Calculated properties

Crystal, Symmetry, Theory, Result
Ti8C5, R-3m, SevenNet-0 (machine-learned potential), volume of the conventional unit cell (hexagonal axes) 485.7 Å³; number of formula units Z 3
PbSc2TiO6, R32, PET-MAD-S 1.6+D3(BJ) (machine-learned potential), cell volume V (hexagonal axes) 378.2 Å³; number of atoms in the cell 30